With HSE06 hybrid DFT, we obtain for Mg₃In₂Te₄ (P-3m1) a theoretical smallest valence-to-conduction band separation at the same k-point of 0.97 eV and a bandgap calculated with spin–orbit coupling (SOC) of 0.90 eV.
Calculations on CrSeBr (Pmmn) with HSE06 hybrid DFT yield a theoretical smallest valence-to-conduction band separation at the same k-point of 1.07 eV.
With HSE06 hybrid DFT, we obtain for Be₂AlSi₂N₅ (P2₁) a theoretical smallest valence-to-conduction band separation at the same k-point of 6.39 eV.
With r²SCAN+U, we obtain for LiCo2F6 (P42nm) a theoretical smallest valence-to-conduction band separation at the same k-point of 0.99 eV.
Calculations on Li₂InBr₃ (P-4m2) with HSE06 hybrid DFT yield a theoretical smallest valence-to-conduction band separation at the same k-point of 3.88 eV and a bandgap calculated with spin–orbit coupling (SOC) of 3.54 eV.
Calculations on Ca2YSbO6 (R3) with HSE06 hybrid DFT yield a theoretical smallest valence-to-conduction band separation at the same k-point of 5.88 eV, a bandgap calculated with spin–orbit coupling (SOC) of 5.63 eV and a theoretical min. direct gap (incl. SOC) of 5.87 eV.
Calculations on ZnTa₂O₆ (C2/m) with HSE06 hybrid DFT yield a theoretical smallest valence-to-conduction band separation at the same k-point of 5.73 eV, a bandgap calculated with spin–orbit coupling (SOC) of 5.61 eV and a theoretical min. direct gap (incl. SOC) of 5.70 eV. As measured, ZnTa2O6 (Pbcn) has a band gap of 4.36 eV.
With HSE06 hybrid DFT, we obtain for KZn₂(HPO₄)(PO₄) (P-1) a theoretical smallest valence-to-conduction band separation at the same k-point of 6.08 eV.
Calculations on BaWF₇ (P2₁/c) with HSE06 hybrid DFT yield a theoretical smallest valence-to-conduction band separation at the same k-point of 2.21 eV.
Calculations on C₂₈H₂₀Cl₆N₄ (P-1) with HSE06 hybrid DFT yield a theoretical smallest valence-to-conduction band separation at the same k-point of 2.30 eV and a bandgap calculated with spin–orbit coupling (SOC) of 2.30 eV.
With r2SCAN meta-GGA, we obtain for Mg₂GeS₄ (Pnma) a theoretical smallest valence-to-conduction band separation at the same k-point of 2.92 eV.
With HSE06+D3, we obtain for BaAl₂Te₄ (P4/nbm) a theoretical smallest valence-to-conduction band separation at the same k-point of 2.12 eV, a bandgap calculated with spin–orbit coupling (SOC) of 1.89 eV, a crystallographic density Dx of 5.07 g/cc and a formation energy ΔEcp relative to the most competing phases of -69 meV/atom.
Calculations on LaPtAlO6 (P312) with HSE06 hybrid DFT yield a theoretical smallest valence-to-conduction band separation at the same k-point of 0.44 eV.
Calculations on Sr2TeSe (R-3m) with HSE06 hybrid DFT yield a theoretical smallest valence-to-conduction band separation at the same k-point of 3.21 eV, a bandgap calculated with spin–orbit coupling (SOC) of 2.25 eV and a theoretical min. direct gap (incl. SOC) of 3.07 eV.
Calculations on PbCo(SeO4)2 (C2/m) with HSE06 hybrid DFT yield a theoretical smallest valence-to-conduction band separation at the same k-point of 4.32 eV and a bandgap calculated with spin–orbit coupling (SOC) of 4.11 eV.
With r²SCAN+U+rVV10, we obtain for SnVBr₄ (P2/m) a theoretical smallest valence-to-conduction band separation at the same k-point of 2.10 eV and a bandgap calculated with spin–orbit coupling (SOC) of 2.06 eV.